{"formula": "orthorhombic Ge1 K1 Na1 O3", "sg": "Pna2_1, No. 33", "xc": "DFT (r2SCAN)", "spontaneous polarisation [μC/cm²]": 40.1, "barrier height for polarisation switching, upper bound [meV per atom]": 48.3, "polar well depth ΔE per atom (upper bound) [meV per atom]": 48.3, "upper bound on the ideal switching field [MV/cm]": 24.3, "energy difference ΔE (non-polar reference minus polar structure) [meV per atom]": 48.3}